Formula & Symmetry & Method & Net magnetic moment [μB/formula unit] \\
\hline
monoclinic Ag$_{5}$Rh$_{2}$F$_{12}$ & C2/m, monoclinic & r²SCAN & 0.00 \\